DFT results

compound  symmetry  case  theory  result
C2 Ni5Ge3(100) on I4/mmm Ba2SnO4(001)  -  -  r2SCAN+rVV10  shortest film–substrate distance 1.85 Å; interface dipole (ID) 2.96 eV
CuPd3Ca2  R-3m  -  r2SCAN  formation enthalpy -0.6 eV atom⁻¹
BaFeS2O8  P-3  -  r2SCAN  length of lattice vector a 5.060 Å; lattice constant c 7.434 Å
Y4C7  P21/c  at 300 K  r2SCAN  κL 6.4 W/(m K); lattice thermal conductivity κl in the absence of isotopic disorder 6.4 W/(m K); phonon thermal conductivity for a grain size of 100 nm 4.2 W/(m K); lattice thermal diffusivity 3.1 mm²/s; ρc_v 2.06 MJ/(m³ K); heat-capacity-weighted anharmonic phonon linewidth as a percentage of frequency 1.4